{"compound": "ordered In0.5Ga0.5N", "space_group": "I-42d, tetragonal", "system": "p-type carriers", "method": "r2SCAN+SOC", "remark": "The undoped crystal's own electrons and holes change the coefficient by 10 μV/K or more up to 10¹⁹ per cm³ at 900 K, and the second set's often at heavier doping and lower temperature too. Those values hang on the gap, and on giving electrons and holes the same relaxation time. r2SCAN usually makes a gap too narrow. HSE06 gives these bands a gap of 1.50 eV", "(PF/τ)_max (300 K) [×10¹⁰ W/(m K² s)]": 20, "(PF/τ)_max (600 K) [×10¹⁰ W/(m K² s)]": 54, "(PF/τ)_max (900 K) [×10¹⁰ W/(m K² s)]": 90}
{"compound": "CaHgF4", "space_group": "P4/mmm", "method": "r2SCAN meta-GGA", "CBM effective mass [m₀]": 0.52}
{"compound": "InAsSe3", "space_group": "C2/m", "method": "GW (G0W0 from r2SCAN)", "computed band gap [eV]": 1.20}
{"compound": "Ba2AgAsO6", "space_group": "I4/m, tetragonal", "method": "HSE06 hybrid DFT", "remark": "doubtful", "direction-averaged hole mass mh (harmonic mean) [m₀]": 1.883}
{"compound": "Ba2HfO4", "space_group": "I4/mmm, tetragonal", "method": "evGW@r2SCAN", "computed band gap [eV]": 5.18}
{"compound": "Ag3BO3", "space_group": "R-3c, rhombohedral", "system": "Ni-on-Ag substitution", "method": "DD-RSH-CAM", "remark": "further charges may be stable", "E(0/+1) - E_VBM [eV]": 2.64, "E_CBM - E(0/+1) [eV]": 0.29}
{"compound": "Pb2CaAsBr2Cl", "space_group": "P4/mmm, tetragonal", "system": "on the lattice of Pb2CaSbBr2Cl", "method": "LAK", "computed band gap [eV]": 0.00}
{"compound": "rock-salt SrS", "space_group": "Fm-3m", "system": "N on S's site", "method": "r2SCAN+rVV10 with HSE06 band edges", "number of unpaired electrons per defect of charge +2": 1, "number of unpaired electrons per defect of charge +1": 2, "number of unpaired electrons per defect of charge 0": 1, "number of unpaired electrons per defect of charge -1": 0.00}
{"compound": "Ba2AlSbO6", "space_group": "Fm-3m, cubic", "system": "p-type carriers", "method": "r2SCAN+SOC", "thermopower at 300 K for a doping level of 1e+18 cm⁻³ [uV/K]": 730, "thermopower at 300 K for a doping level of 1e+19 cm⁻³ [uV/K]": 532, "thermopower at 300 K for a doping level of 1e+20 cm⁻³ [uV/K]": 335, "thermopower at 300 K for a doping level of 1e+21 cm⁻³ [uV/K]": 149}
{"compound": "MgPt deposited on a-SiO2", "method": "r2SCAN with HSE06 band edges", "remark": "a learned potential made the glass; doubtful", "barrier height ΦBp [eV]": 5.818}
{"compound": "Ba2YbReO6", "space_group": "Fm-3m, cubic", "method": "HSE06 hybrid DFT", "maximum absolute site-projected moment within Yb spheres [μB]": 0.97, "maximum absolute site-projected moment within Re spheres [μB]": 0.88}
{"compound": "PbGaPuO5", "space_group": "C2/c", "method": "r2SCAN+U", "Pb 6s orbital occupancy per atom": 1.8, "Pb 6s-band center vs. VBM (occupied states) [eV]": -5.49, "Pb 6p orbital occupancy per atom": 0.8, "Pb 6p-band center vs. VBM (occupied states) [eV]": -3.10, "Ga 4s orbital occupancy per atom": 0.6, "Ga 4s-band center vs. VBM (occupied states) [eV]": -6.29}
{"compound": "amorphous In10Te57Se33", "method": "r2SCAN with HSE06's shift", "remark": "a learned potential made the glass", "optical constant n at 1550 nm": 4.377}
{"compound": "EuH2SiO4", "space_group": "I-42d, tetragonal", "method": "r2SCAN meta-GGA", "mean atomic volume [Å³/atom]": 10.6}
{"compound": "LuSbI6", "space_group": "C2", "method": "r2SCAN+D3(BJ)", "direction-averaged hole mass mh (harmonic mean) [m₀]": 1.014}
{"compound": "Rh(NH3)3Cl3", "space_group": "P21/m", "method": "r2SCAN+SOC", "r2SCAN band gap with spin-orbit coupling [eV]": 2.93}
{"compound": "juangodoyite Na2Cu(CO3)2", "space_group": "P21/c, monoclinic", "system": "at 300 K", "method": "r2SCAN meta-GGA", "κph ∥ a [W/mK]": 1.2, "lattice thermal conductivity along [010] [W/mK]": 1.9}
{"compound": "h-BN", "space_group": "P63/mmc, hexagonal", "system": "Zn interstitial", "method": "r2SCAN+rVV10 with HSE06 band edges", "zero-phonon line (ZPL) for electron capture at q = +1 [eV]": 2.77, "Franck–Condon shift for electron capture at charge +1 [eV]": 0.71, "mean phonon energy ħω for electron capture at q = +1 [meV]": 72, "lower bound to the Huang-Rhys S factor for electron capture at a centre in charge state +1": 9.9, "classical NMP barrier (e⁻ capture, initial charge state +1) [eV]": 1.51, "Eem (radiative e⁻ capture, initial charge +1) [eV]": 2.07}
{"compound": "La2Ru2Al3", "space_group": "C2/m, monoclinic", "method": "r2SCAN meta-GGA", "second-order elastic constant C46 [GPa]": -8.8}
{"compound": "Sr2CdO2Cl2", "space_group": "C2/m", "method": "HSEsol", "computed band gap [eV]": 4.78}
{"compound": "CaScPt2Ga2", "space_group": "P-3m1", "method": "r2SCAN meta-GGA", "Im ε_inter at ħω = 0.5 eV": 37, "Im ε_inter at ħω = 0.75 eV": 20, "Im ε_inter at ħω = 1 eV": 14, "Im ε_inter at ħω = 1.25 eV": 13, "Im ε_inter at ħω = 1.5 eV": 13, "Im ε_inter at ħω = 2 eV": 9.9}
{"compound": "LiSrNp2O8", "space_group": "C2/m", "method": "HSE06 hybrid DFT", "maximum absolute site-projected moment within Np spheres [μB]": 0.89}
{"compound": "Cu2MgSiTe3S", "space_group": "Cm, monoclinic", "system": "Al-on-Mg substitution", "method": "r2SCAN+rVV10 with HSE06 band edges", "zero-phonon line (ZPL) for hole capture at q = 0 [eV]": 1.38, "reorganization energy for hole capture by the q = 0 defect [eV]": 0.26, "average vibrational quantum for hole capture by a center of charge 0 [meV]": 26, "lower bound on the HR factor for hole capture at charge 0": 10.0, "classical activation energy for non-radiative capture of a hole by the defect with charge 0 [eV]": 1.18, "free-to-bound emission peak (radiative hole capture, initial q = 0) [eV]": 1.12}
{"compound": "La2Ti3O9", "space_group": "P21, monoclinic", "method": "r2SCAN meta-GGA", "formation energy from the elements [eV per atom]": -3.49}